KNaS (space group P63/mmc, hexagonal) by MACE-MPA-0 (machine-learned potential) => conventional cell volume (Z = 2) 158.2 Å³
GaLiSe4Sn (space group Ama2, orthorhombic) by PBEsol => volume of the unit cell 716.3 Å³, number of atoms in the cell 28
PdV4 (space group Fmmm, orthorhombic) by PET-OMat-S (machine-learned potential) => unit cell volume 276.4 Å³, number of atoms in the cell 20
HgS2Sn (space group P3m1, trigonal) by PBEsol (remark: doubtful: it relaxed to a cell whose proportions differ from the given one's by over 8%) => unit cell volume 105.6 Å³, number of atoms in the cell 4